Calculated properties

r2SCAN+D4 predicts that Sr2OSe (Cmcm) (remark: doubtful: it includes the strain energy of another functional's geometry) has a formation energy of -2.6 eV atom⁻¹. r²SCAN gives monoclinic Zn3CoSc6 (P2_1/m) a mean Bader effective charge QB of Sc of 1.29 e, a mean Bader effective charge QB of Co of -2.49 e and a mean Bader effective charge QB of Zn of -1.76 e.